Calculated properties

Task: estimate the r²SCAN result for Al7ZnBa2 (P-4m2, tetragonal).
Answer: phonon-limited resistivity at 300 K 27.4 μΩ cm

Task: estimate the r²SCAN result for ZnZr5Sb3 (P63/mcm, hexagonal).
Answer: phonon-limited resistivity at 300 K 48.0 μΩ cm